Simulation summary

MoMnFeAl (space group P4mm, #99)
functional: MACE-MPA-0 (machine-learned potential)
lowest optical-branch frequency at the BZ center (negative for an imaginary mode): 136.4 cm^-1